DFT results

LaBiNb2O8 in No. 5; r2SCAN+rVV10; net magnetization 0.00 μ_B/atom